DFT results

Within PBEsol, monoclinic Sc2GaAl2Sb5 (Cm, no. 8) is found to have a unit-cell volume of 623.2 Å³, a number of formula units Z of 2 and a volume per atom of 31.16 Å³.
triclinic Na26InNb7O32 (P1, no. 1) was studied in r2SCAN, where its cell volume equals 807.8 Å³, its number of formula units Z equals 1 and its volume per atom equals 12.24 Å³.
Within LDA, NaCl-type yttrium arsenide is found to have a cell volume of 185.6 Å³ and a number of formula units Z of 4.
Ti3W2O12 (Pbcn) was studied in HSE06, where its cell volume V equals 1117 Å³ and its number of formula units Z equals 4.
Within vdW-DF-cx, orthorhombic ordered Al0.5In0.5N (Cmmm, no. 65) is found to have a unit cell volume of 218.8 Å³ and a number of atoms in the cell of 16.
monoclinic Sr2CdIn3 (Cm, no. 8) was studied in PET-OMat-S (machine-learned potential), where its cell volume (Z = 2) equals 364.7 Å³.
Within PBE+D3(BJ), zinc-blende ZnS is found to have a unit-cell volume (8 atoms) of 155.4 Å³.
Within EAM (force field), cubic PtPdCu2 (Fm-3m, no. 225) is found to have a volume of the unit cell of 206.0 Å³ and a number of atoms in the cell of 16.
rhombohedral Sb (R-3m) was studied in PET-MAD-S 1.6 (machine-learned potential), where its unit cell volume (hexagonal axes) equals 190.2 Å³ and its number of atoms in the cell equals 6.
Within PBEsol, cubic ZrCoBi (F-43m, no. 216) is found to have a unit cell volume (12 atoms) of 231.5 Å³.
K2ThBr6 (P-31m) was studied in PET-OMat-S+D3(BJ) (machine-learned potential), where its conventional cell volume (Z = 1) equals 354.5 Å³.
beta-molybdenum digermanide was studied in r2SCAN, where its conventional cell volume equals 90.25 Å³, its number of formula units Z equals 2 and its volume per atom equals 15.04 Å³.
Within PBEsol, Na4LiH5 (I4/mmm) is found to have a unit cell volume of 255.5 Å³ and a number of formula units Z of 2.
Within rVV10, triclinic C11H12FAtN4O3 (P1, no. 1) (remark: doubtful: the cell isn't fully relaxed) is found to have a cell volume (Z = 1) of 322.5 Å³.
orthorhombic Nb3Ta2W3 (Immm, no. 71) was studied in HISS, where its volume of the unit cell (16 atoms) equals 272.3 Å³.
CaYNi2 (P4/mmm) was studied in PBEsol, where its conventional cell volume (Z = 1) equals 75.90 Å³.
hexagonal Pt2Si (diplatinum silicide) (P-62m, no. 189) was studied in r2SCAN+rVV10, where its unit-cell volume (9 atoms) equals 129.8 Å³.
TiVO4 (I41md) was studied in MACE-MPA-0 (machine-learned potential), where its conventional cell volume equals 252.7 Å³ and its number of atoms in the cell equals 24.
Within r2SCAN, monoclinic CaTa6C3S6 (C2/m, no. 12) is found to have a volume of the conventional unit cell of 548.2 Å³ and a number of formula units Z of 2.
Co3Au3Sn2 (Amm2) was studied in PBEsol, where its unit-cell volume equals 258.4 Å³ and its number of formula units Z equals 2.
Within r2SCAN+U, orthorhombic Na4LiFeF8 (Cmmm, no. 65) is found to have a unit-cell volume (Z = 2) of 374.6 Å³.
Within PBEsol, rhombohedral Ba2NiCu (R3m, no. 160) is found to have a unit cell volume (hexagonal axes) of 385.2 Å³ and a number of formula units Z of 3.
monoclinic ordered Zn0.5Cd0.5S0.5Se0.25Te0.25 (Pm, no. 6) was studied in r2SCAN, where its cell volume V equals 203.1 Å³ and its number of atoms in the cell equals 8.
monoclinic ordered Mn8Sn0.5Ge0.5 (C2/m, no. 12) was studied in HSE06, where its unit cell volume equals 395.4 Å³ and its number of atoms in the cell equals 36.
Within r2SCAN, tetragonal TbCo2Ge2 (I4/mmm, no. 139) is found to have a volume of the unit cell of 158.2 Å³ and a number of formula units Z of 2.
Within PBE, tetragonal CoPt2Ni9 (P4/mmm, no. 123) is found to have a volume of the unit cell (12 atoms) of 141.3 Å³.
monoclinic PdAu4Zn (C2/m, no. 12) was studied in r2SCAN, where its cell volume V equals 197.3 Å³ and its number of atoms in the cell equals 12.
trigonal HfZr2VTe8 (P3m1, no. 156) was studied in LDA, where its cell volume (12 atoms) equals 323.4 Å³.
Within r2SCAN+D3, Magnéli phase V5O9 is found to have a cell volume V of 276.6 Å³, a number of atoms in the cell of 28 and a volume per atom of 9.880 Å³.
Within PET-MAD-S 1.6 (machine-learned potential), trigonal SnGe2Se3 (P-3m1, no. 164) is found to have a cell volume V of 144.1 Å³ and a number of atoms in the cell of 6.
monoclinic LiCuP4O12 (Cc, no. 9) was studied in r2SCAN, where its cell volume equals 897.1 Å³ and its number of atoms in the cell equals 72.
Within GFN1-xTB (tight binding), gamma-copper(I) iodide (F-43m, no. 216) is found to have a unit cell volume (8 atoms) of 237.5 Å³.